First-principles data

formula  space group  case  theory  largest spin moment on one atom [μB]
nickel thallium fluoride Ni2TlF6  P42/mnm  -  PBE+U  1.840
KNiPO4  Pna21  -  r2SCAN  1.690
BaVCrO4  Pmmn  -  r2SCAN  2.830
europium manganese antimonide EuMn2Sb2  P3m1  at 6 GPa  PBEsol+U  6.722